Within MACE-MPA-0 (machine-learned potential), MgHgTe2 in P4/mmm, #123 is found to have a unit cell volume (4 atoms) of 115.1 Å³. La2Y2MnFe3O12 in P21/c was studied in r2SCAN, where its unit cell volume equals 469.2 Å³ and its number of formula units Z equals 2. As2Se3 in P-3m1, #164 was studied in r2SCAN+rVV10, where its unit cell volume (Z = 1) equals 116.8 Å³. Nb2SbH2Te3 in Pm, #6 was studied in r2SCAN, where its unit cell volume equals 170.2 Å³ and its number of atoms in the cell equals 8. Cs2TlHgBr2Cl4 in I4/mmm was studied in r2SCAN+rVV10, where its volume of the conventional unit cell equals 649.4 Å³, its number of formula units Z equals 2 and its volume per atom equals 32.47 Å³. Within PBE+D3(BJ), In6Se5S in Cm is found to have a unit cell volume of 691.7 Å³ and a number of atoms in the cell of 24. Within r2SCAN+rVV10, ZrBr2 in R-3m, #166 is found to have a unit cell volume (hexagonal axes) of 448.0 Å³, a number of formula units Z of 6 and a volume per atom of 24.89 Å³. Ag2Au in Cmcm was studied in r2SCAN, where its volume of the conventional unit cell equals 208.8 Å³ and its number of atoms in the cell equals 12. Within r2SCAN+rVV10, Nb3Ru6Ti2Al in Immm, #71 is found to have a unit cell volume of 355.4 Å³ and a number of formula units Z of 2. Within r2SCAN, ScUS3 in Cmcm is found to have a unit-cell volume (20 atoms) of 423.8 Å³. L12 Pt3Sn was studied in PET-OMAD-S (machine-learned potential), where its cell volume V (Z = 1) equals 64.17 Å³ and its volume per atom equals 16.04 Å³. Within BEEF-vdW, Zn2MoO4(SeO3) in P21, #4 is found to have a unit cell volume (22 atoms) of 340.8 Å³ and a volume per atom of 15.49 Å³. Within r2SCAN, Fe4CoNi2 in Fmm2, #42 is found to have a unit cell volume (28 atoms) of 316.1 Å³ and a volume per atom of 11.29 Å³. SrAl3Ge3 in R-3, #148 was studied in r2SCAN, where its unit-cell volume (hexagonal axes, 42 atoms) equals 1024 Å³. Within PBE+D3(BJ), MoSTe in R3m, #160 is found to have a cell volume (hexagonal axes, 9 atoms) of 180.4 Å³. Within HSE06, Ga2AlPTe3 in Cm, #8 is found to have a cell volume (Z = 2) of 389.7 Å³. Within r2SCAN, FeCo in P4/nmm, #129 is found to have a cell volume V (Z = 6) of 136.9 Å³. Within r2SCAN, SrTeF6 in P4/nmm is found to have a conventional cell volume (16 atoms) of 243.0 Å³. Within PET-OMat-S (machine-learned potential), rock-salt LiCl in Fm-3m is found to have a cell volume V (Z = 4) of 136.0 Å³. Within r2SCAN, Ta7Co in Im-3m, #229 is found to have a cell volume (Z = 2) of 272.1 Å³. ZrNiCuSn in F-43m, #216 was studied in r2SCAN, where its unit-cell volume (16 atoms) equals 253.3 Å³. MgFeCu2 in I-4m2 was studied in r2SCAN, where its unit cell volume equals 106.6 Å³, its number of formula units Z equals 2 and its volume per atom equals 13.32 Å³. Lu3ZrSe4 in Pm-3m, #221 was studied in PBE, where its unit cell volume (Z = 1) equals 176.4 Å³ and its volume per atom equals 22.05 Å³. Within r2SCAN, SrMg3Si in P4/nmm, #129 is found to have a volume of the conventional unit cell (10 atoms) of 247.2 Å³. Within r2SCAN, Hf4PtZn3 in Pmm2, #25 is found to have a cell volume (8 atoms) of 145.9 Å³. K3H2F in P-3m1, #164 was studied in r2SCAN, where its unit-cell volume equals 126.3 Å³ and its number of formula units Z equals 1. Within rVV10, TlCuSe in P4/nmm is found to have a conventional cell volume of 141.5 Å³ and a number of atoms in the cell of 6. Within r2SCAN, HfVFe4 in F-43m, #216 is found to have a conventional cell volume of 327.4 Å³, a number of atoms in the cell of 24 and a volume per atom of 13.64 Å³. Within r2SCAN+U, KCr9V6O20 in P-1, #2 is found to have a unit-cell volume of 389.9 Å³ and a number of formula units Z of 1. Within r2SCAN, Mn2Ir3Ni3 in P4mm, #99 is found to have a cell volume V of 100.9 Å³ and a number of atoms in the cell of 8. Within LDA, LaBC in I4mm, #107 is found to have a unit cell volume of 105.1 Å³ and a number of formula units Z of 2. FeTl2 in I41/amd, #141 was studied in PET-OMat-S (machine-learned potential), where its cell volume V equals 277.6 Å³, its number of formula units Z equals 4 and its volume per atom equals 23.14 Å³.